formula  symmetry  theory  result
NdMnB4  Pbam  r²SCAN  mean Bader basin volume V_Bader of Nd 15.8 Å^3; mean Bader basin volume V_Bader of Mn 10.1 Å^3; mean Bader basin volume V_Bader of B 9.3 Å^3
Zr2NiSe4  C2/m  r²SCAN  mean Bader basin volume V_Bader of Ni 11.8 Å^3; mean Bader basin volume V_Bader of Zr 13.8 Å^3; mean Bader basin volume V_Bader of Se 26.8 Å^3
V3ZnO8  P2_1/m  r2SCAN+U  mean Bader basin volume V_Bader of Zn 9.3 Å^3; mean Bader basin volume V_Bader of V 7.3 Å^3; mean Bader basin volume V_Bader of O 14.9 Å^3
rhombohedral Cr2S3  R-3  r²SCAN  mean Bader basin volume V_Bader of Cr 9.5 Å^3; mean Bader basin volume V_Bader of S 22.4 Å^3